First-principles data

When NbSe [P-6m2] is calculated with GGA-PBEsol, the lowest zone-centre optic mode frequency (negative when imaginary) is 263.1 1/cm.

When VMnAl2 [F-43m, no. 216] (uniaxially strained by -1% along [110]) is calculated with GGA-PBEsol, the lowest zone-centre optic mode frequency (negative when imaginary) is 208.8 1/cm.

When Fe4Co8Al3Si [Pm-3m, no. 221] is calculated with PET-OMat-S (machine-learned potential), the lowest zone-centre optic mode frequency (negative when imaginary) is 149.6 1/cm.

We ran GGA-PBEsol on FrCs2I3Br6 [C2/m, no. 12] and found that its lowest zone-centre optic mode frequency (negative when imaginary) is 24.08 1/cm, its average ε∞ is 3.982 and its directionally averaged long-wavelength refractive index is 1.995.

We ran PET-MAD-S 1.6 (machine-learned potential) on Rb3TaCO8 [Cm, no. 8] and found that its lowest zone-centre optic mode frequency (negative when imaginary) is 57.54 1/cm.

When delta-AuSn [P63/mmc, no. 194] (+2.4% biaxial strain in (0001), no Poisson relaxation) is calculated with vdW-DF, the lowest zone-centre optic mode frequency (negative when imaginary) is 39.00 1/cm.

When Mg2AgGaSe4 [I-42m] (+2.25% shear strain between [100] and [001]) is calculated with GGA-PBEsol, the lowest zone-centre optic mode frequency (negative when imaginary) is 42.30 1/cm, the average ε∞ is 6.537 and the directionally averaged long-wavelength refractive index is 2.557.

We ran PET-MAD-S 1.6 (machine-learned potential) on CaCuO2 [P4/mmm] (+0.75% uniaxial strain along [110]) and found that its lowest zone-centre optic mode frequency (negative when imaginary) is 117.1 1/cm.